First-principles data

Formula; Symmetry; Case; Functional; Result
Rb2TlPuSe4; P2/m, monoclinic; -; r²SCAN+rVV10; "plutonium 5f occupation number per atom 5.1; centroid of the occupied Pu 5f PDOS (EF = 0) -1.45 eV; selenium 4p occupation number per atom 4.7; centroid of the occupied Se 4p PDOS (EF = 0) -2.22 eV"
Rb10O3Br4; I4/mmm, tetragonal; -; r²SCAN+rVV10; energy separation ΔE to the next valence band 0.00 eV
Ba4Ru3O10; Cmce, orthorhombic; -; revPBE; enthalpy of formation -1.77 eV/atom
Ca3AsCl3; Pm-3m, cubic; Cl vacancy (V_Cl), in the growth that favours it most; r²SCAN+rVV10 with HSE06 band edges; "defect formation energy ΔHD,q (q = +1, EF = EV) -0.80 eV; defect formation energy ΔHD,q (q = 0, EF = EV) 0.77 eV; defect formation energy ΔHD,q (q = -1, EF = EV) 3.54 eV"
NaBaAgSnSe4; I-4, tetragonal; -; HISS; "calculated minimum vertical band gap 2.626 eV; mh* (harmonic average over directions) 0.759 mₑ"
ScIrCu(101) slab; Imma, orthorhombic; -; r2SCAN meta-GGA; E_surf 1.88 J/m^2
NiPt2Si2; P-1; -; r2SCAN meta-GGA; "second-order elastic constant C45 3.6 GPa; second-order elastic constant C46 0.8 GPa; second-order elastic constant C56 15.6 GPa"
3R graphite (carbon); -; at 300 K; r²SCAN+rVV10; "frequency at 50% cumulative lattice thermal conductivity 335 cm^-1; frequency at 90% cumulative lattice thermal conductivity 732 cm^-1"